DFT results

r²SCAN+rVV10 predicts that monoclinic C16H8F4N2S2 (#14) has a cell volume V (Z = 2) of 707.8 Å³ and a volume per atom of 11.06 Å³.
r2SCAN gives monoclinic BiTcO4F (#12) a unit cell volume of 477.1 Å³ and a number of atoms in the cell of 28.
HSE06 predicts that cubic KNa3TiS4 (#215) has a unit-cell volume of 290.7 Å³, a number of atoms in the cell of 9 and a volume per atom of 32.30 Å³.
r2SCAN gives orthorhombic NaAcPb2S4 (#67) a unit cell volume (32 atoms) of 860.2 Å³.